RbLa₂CuTeSe₃ [#63], element: Cu
functional: a learned potential, harmonic, on a structure that the potential relaxed and DFT didn't
upper edge divided by lower edge of the lowest-frequency gap in the phonon spectrum computed with a machine-learning force field (1 without a gap): 1
zero-point energy from a machine-learned potential: 20.7 meV atom⁻¹
vibrational entropy at 298 K from a machine-learning potential: 348.0 J/(mol K)
copper phonon band centre from a machine-learned interatomic potential: 99 cm⁻¹
1D u_rms (Cu, 298 K, ML potential): 0.137 angstrom